rSCAN gives Pd3 Te2 (Cmcm) a computed E_g of 0.00 eV. HSE06 hybrid DFT predicts that Ge5 Se2 (Cmmm) has a computed E_g of 0.00 eV. HSE06 hybrid DFT predicts that Cs4Mg3Cl10 (I4/mmm) has a computed E_g of 5.84 eV. r2SCAN+rVV10 predicts that O2 Sr1 (I4/mmm) has a computed E_g of 3.41 eV. HSE06 hybrid DFT predicts that Ag1 K1 Pu1 Se3 (Cmcm) has a computed E_g of 0.95 eV. HSE06 hybrid DFT gives Rh1 Ta1 (P4/nmm) a computed E_g of 0.00 eV. Measurements on Rh1 Ta1 (phase not stated) find a band gap of 0 eV (a metal, no gap). rev-vdW-DF2 predicts that F6 Pd1 Zn1 (R-3) has a computed E_g of 1.68 eV. r2SCAN meta-GGA predicts that Al1 In2 N3 (P-3m1) has a computed E_g of 1.65 eV. HSE06 hybrid DFT gives TiGeTe4 (Cmc21) a computed E_g of 0.73 eV. HSE06 hybrid DFT gives Al2 Br8 Fe1 (C2/m) a computed E_g of 3.99 eV. r2SCANh predicts that Ga2 Mg1 Se2 Te2 (C2) has a computed E_g of 2.47 eV. HSE06 hybrid DFT predicts that Zr2Au2C (R-3m) (on the lattice of Ti2Au2C) has a computed E_g of 0.00 eV.